Mo<sub>2</sub>N (P-31m, No. 162) by PBEsol+DMFT => γ 5.754 mJ/(mol K²)
GeSi<sub>64</sub> (P-43m, No. 215) by r2SCAN => distance to the convex hull 70 meV per atom, cohesive energy E<sub>c</sub> 4.59 eV atom⁻¹, total DOS at the Fermi energy 0.25 per eV per atom, bare Sommerfeld coefficient 37.7 mJ/(mol K²), density 2.38 g/cm^3
MgTiIn<sub>2</sub> (P4/mmm, No. 123) by r2SCAN => distance to the convex hull 67 meV per atom, cohesive energy E<sub>c</sub> 2.95 eV atom⁻¹, total DOS at the Fermi energy 0.52 per eV per atom, bare Sommerfeld coefficient 4.88 mJ/(mol K²), density 6.04 g/cm^3
Ca<sub>4</sub>Mg<sub>3</sub>Cu (P4/mmm, No. 123) by r2SCAN => distance to the convex hull 66 meV per atom, cohesive energy E<sub>c</sub> 2.21 eV atom⁻¹, total DOS at the Fermi energy 0.78 per eV per atom, bare Sommerfeld coefficient 14.80 mJ/(mol K²), density 2.14 g/cm^3
Fr<sub>3</sub>Sb (P6<sub>3</sub>/mmc, No. 194) by r²SCAN+rVV10 => distance to the convex hull 12 meV per atom, total DOS at the Fermi energy 0.07 per eV per atom, bare Sommerfeld coefficient 0.68 mJ/(mol K²), density 5.75 g/cm^3, ΔE<sub>f</sub> with SOC -0.491 eV atom⁻¹
WCoIr (Imm2, No. 44) by PBEsol+DMFT => γ 13.191 mJ/(mol K²)
Cu3MoAsSe3 (R3m) by r²SCAN, harmonic => upper-to-lower edge frequency ratio of the lowest phonon band gap (r2SCAN, 1 if no gap) 1.21, r2SCAN ZPE 31.4 meV per atom, DFT (r2SCAN) vibrational entropy at T = 298 K 273.6 J/(mol K)
ordered Ti<sub>0.5</sub>Zr<sub>0.5</sub>WSi (I4mm, No. 107) by PBEsol+DMFT => γ 3.627 mJ/(mol K²)